{"compound": "BaLaAgS3", "space_group": "P21/m", "method": "MACE-MPA-0 (machine-learned potential)", "conventional cell volume (Z = 2) [Å³]": 309.5, "volume per atom [Å³]": 25.79}
{"compound": "YScPt4Si2", "space_group": "Amm2", "method": "r2SCAN", "conventional cell volume [Å³]": 265.6, "number of formula units Z": 2}
{"compound": "TaOsC", "space_group": "P3", "method": "r2SCAN", "unit cell volume (108 atoms) [Å³]": 1313}
{"compound": "Ba2AuP", "space_group": "Fm-3m", "method": "PET-OMat-S (machine-learned potential)", "unit cell volume [Å³]": 503.7, "number of atoms in the cell": 16}
{"compound": "Ti2MoAl5", "space_group": "P4/mmm", "method": "PET-OMAD-S (machine-learned potential)", "cell volume V [Å³]": 122.7, "number of atoms in the cell": 8}
{"compound": "C7H5As", "space_group": "Pc", "method": "r2SCAN+D3(BJ)", "cell volume V (Z = 2) [Å³]": 319.5}
{"compound": "KLa2VO5", "space_group": "I4/mcm", "method": "PBE", "volume of the unit cell (Z = 4) [Å³]": 562.3}
{"compound": "Hf2ZrSiS8", "space_group": "Cm", "method": "MACE-MPA-0 (machine-learned potential)", "unit cell volume [Å³]": 568.3, "number of formula units Z": 2}
{"compound": "LiCaHSiO4", "space_group": "P21", "method": "MACE-MPA-0+D3(BJ) (machine-learned potential)", "cell volume V (Z = 2) [Å³]": 173.0, "volume per atom [Å³]": 10.81}
{"compound": "tantalum pentoxide (Ta2O5)", "space_group": "Pmmn", "method": "PET-OMAD-S (machine-learned potential)", "remark": "doubtful", "cell volume V [Å³]": 192.9, "number of atoms in the cell": 14}
{"compound": "SnGe3", "space_group": "C2/m", "method": "PET-OMat-S (machine-learned potential)", "unit cell volume (16 atoms) [Å³]": 430.7}
{"compound": "indium phosphide (InP)", "space_group": "P-6m2", "method": "PBE", "volume of the conventional unit cell [Å³]": 43.91, "number of formula units Z": 1}
{"compound": "SiSn", "space_group": "F-43m", "method": "r2SCAN", "volume of the unit cell [Å³]": 217.6, "number of formula units Z": 4}
{"compound": "Na3WO4Cl", "space_group": "P4/nmm", "method": "r2SCANh", "conventional cell volume [Å³]": 294.5, "number of atoms in the cell": 18, "volume per atom [Å³]": 16.36}
{"compound": "scheelite SrWO4", "space_group": "I41/a", "method": "vdW-DF2", "unit-cell volume [Å³]": 377.3, "number of atoms in the cell": 24}
{"compound": "CuGe2As3", "space_group": "Cc", "method": "PET-OMAD-S (machine-learned potential)", "unit cell volume [Å³]": 523.6, "number of formula units Z": 4}